Within r2SCAN+rVV10, α-K2Te2 is found to have a bulk modulus of 16 GPa.